According to r²SCAN, Na2BaSiO4 (I-42m) has a net moment of 0.00 μB/formula unit. At the r²SCAN level, hexagonal GaInLa (P6_3/mmc) shows a net magnetic moment of 0.00 μB per formula unit. According to r²SCAN, MnPt6Cu5 (P2/m) has a net moment of 0.00 μB/formula unit. At the r²SCAN level, tetragonal Ir2CaP2 (I4/mmm) shows a net magnetic moment of 0.00 μB/formula unit. According to r²SCAN, LaRu3Si2 (Imma) has a net moment of 0.1 μB/formula unit. At the r²SCAN level, monoclinic Hg3Mn2Se2Te3 (C2/m) (remark: another spin order may be lower) shows a magnetic moment per formula unit of 6.08 μB. According to r²SCAN, monoclinic Al2PdBaO5 (Pc) has a total spin moment of 0.00 μB/formula unit. According to WC, Mn2GaAlPb2 (P4mm) (remark: doubtful: the result may owe much to the strain of another method's geometry; another spin order may be lower) has a net moment of 5.97 μB/formula unit.